DFT results

| Formula | Space group | Functional | Mobility of electrons at 900 K by AMSET [cm²/(V s)] | Peak power factor with electrons at 900 K by AMSET [μW/(cm K²)] | Seebeck coefficient with 10¹⁹ electrons per cm³ at 900 K by AMSET [μV/K] | Peak figure of merit with electrons at 900 K for an assumed lattice | Mobility of electrons at 900 K by AMSET along the second-best axis [cm²/(V s)] | Rate at which polar phonons scatter electrons in the pure crystal at 900 K [per ps] |
|---|---|---|---|---|---|---|---|---|
| inverse spinel MgIn2O4 | Imma, No. 74 | AMSET without the carriers' screening of phonons (r2SCAN's bands fitted to HSE06's, with spin-orbit coupling) | 21 | 2.8 | -254 | 0.20 | 21 | 289.8 |
| MgCd7Te16 | P-4, No. 81 | AMSET without the carriers' screening of phonons (r2SCAN's bands fitted to HSE06's, with spin-orbit coupling) | 17 | 15.0 | -444 | 0.84 | 13 | 129.9 |
| zinc blende CdSe | - | AMSET without the carriers' screening of phonons (r2SCAN's bands fitted to HSE06's, with spin-orbit coupling) | 102 | 4.6 | -182 | 0.32 | 102 | 117.8 |